Calculations on Ni4Sn5Ge3 in P-43m, cubic with MACE-MPA-0 (machine-learned potential) yield a volume of the unit cell of 228.2 Å³, a number of formula units Z of 1 and a volume per atom of 19.02 Å³. Calculations on TcAlGe in I4mm, tetragonal with r²SCAN yield a volume of the unit cell of 84.66 Å³, a number of atoms in the cell of 6 and a volume per atom of 14.11 Å³. With r²SCAN, we obtain for Sn4S6SeTe in R3m, rhombohedral a volume of the unit cell (hexagonal axes) of 916.2 Å³ and a number of atoms in the cell of 36. With HSE, we obtain for SnGe2SiSe4S4 in P2 a volume of the unit cell of 328.5 Å³ and a number of formula units Z of 1. With r2SCANh, we obtain for LiZnNbO4 (lithium zinc niobate) in Imma, orthorhombic a volume of the unit cell of 304.6 Å³ and a number of atoms in the cell of 28. Calculations on Pb2CdSnS4 in P4mm, tetragonal with PET-OMat-S (machine-learned potential) yield a volume of the unit cell of 202.0 Å³ and a number of atoms in the cell of 8. Calculations on Li3CoH6 in C2/m with r²SCAN yield a volume of the unit cell of 141.6 Å³ and a number of atoms in the cell of 20. With EAM (force field), we obtain for MoAu5 in P2/m a volume of the unit cell of 102.8 Å³ and a number of atoms in the cell of 6. With MACE-MPA-0 (machine-learned potential), we obtain for RbK3Cu4O4 in Imm2, orthorhombic a volume of the unit cell of 545.8 Å³ and a number of formula units Z of 2. With r2SCAN+rVV10, we obtain for CsTl2TaTe4 in I-42m, tetragonal a volume of the unit cell of 623.4 Å³ and a number of formula units Z of 2. Calculations on ScRh6AsP3 in P-6, hexagonal with MACE-MPA-0 (machine-learned potential) yield a volume of the unit cell (11 atoms) of 160.1 Å³. Calculations on Rb5TlC2O6F2 in Pm, monoclinic with SevenNet-0 (machine-learned potential) yield a volume of the unit cell of 321.3 Å³ and a number of atoms in the cell of 16. Calculations on InGaAl2Se6 in R3, rhombohedral with GGA-PBE yield a volume of the unit cell (hexagonal axes) of 682.6 Å³ and a number of formula units Z of 3. With r²SCAN, we obtain for orthorhombic tungsten trioxide in Pbcn, orthorhombic a volume of the unit cell of 430.9 Å³ and a number of formula units Z of 8. Calculations on Ta6Mo3W2Co in Immm, orthorhombic with EAM (force field) yield a volume of the unit cell (Z = 2) of 396.0 Å³. With PET-OMat-S (machine-learned potential), we obtain for GaAlP2 in R3m, rhombohedral a volume of the unit cell (hexagonal axes) of 250.5 Å³, a number of formula units Z of 3 and a volume per atom of 20.87 Å³. With r²SCAN, we obtain for Ba2Ag5BiSe2S4 in C2/m a volume of the unit cell (28 atoms) of 687.8 Å³. With HSE, we obtain for RbLiH2Br2Cl2 in C2, monoclinic a volume of the unit cell of 430.9 Å³ and a number of atoms in the cell of 16. With PET-OMat-S (machine-learned potential), we obtain for TaCu in P-6m2, hexagonal a volume of the unit cell (Z = 1) of 31.01 Å³. Calculations on InGaAl4P6 in P3m1, trigonal with GGA-PBEsol yield a volume of the unit cell (12 atoms) of 254.0 Å³ and a volume per atom of 21.17 Å³. Calculations on TaRh2Al in P4/mmm, tetragonal with HSE yield a volume of the unit cell of 57.15 Å³ and a number of atoms in the cell of 4. With HSE12, we obtain for Ga3Al2N4P in R3m, rhombohedral a volume of the unit cell (hexagonal axes) of 372.3 Å³ and a number of formula units Z of 3. Calculations on Sc3Ge6SbTe12 in P-1 with r2SCAN+rVV10 yield a volume of the unit cell of 637.1 Å³ and a number of formula units Z of 1. Calculations on ZrNbAg2Ge4 in P4mm, tetragonal with r²SCAN yield a volume of the unit cell (Z = 1) of 139.4 Å³ and a volume per atom of 17.42 Å³. With GGA-PBEsol, we obtain for LaO2 in I4/mmm, tetragonal a volume of the unit cell (Z = 2) of 79.43 Å³ and a volume per atom of 13.24 Å³. Calculations on ZnMn2O4 in I41/amd with B3LYP yield a volume of the unit cell of 311.1 Å³ and a number of atoms in the cell of 28. With r²SCAN, we obtain for TiRuBe2 in Fm-3m a volume of the unit cell (16 atoms) of 181.3 Å³. Calculations on In3AlBi4 in P-43m, cubic with r2SCAN+rVV10 yield a volume of the unit cell (8 atoms) of 265.2 Å³ and a volume per atom of 33.15 Å³. With rev-vdW-DF2, we obtain for MnGeO2 in C2/m a volume of the unit cell (Z = 4) of 195.2 Å³. Calculations on Fe9GaGe2 in P4/mmm, tetragonal with r²SCAN yield a volume of the unit cell of 146.2 Å³, a number of formula units Z of 1 and a volume per atom of 12.18 Å³. With r2SCAN+rVV10, we obtain for RbCu2As4 in P4_2/mmc, tetragonal a volume of the unit cell (Z = 2) of 318.5 Å³. Calculations on Rb2NaSc(BO3)2 in P-3m1, trigonal with HSE yield a volume of the unit cell (Z = 1) of 155.4 Å³.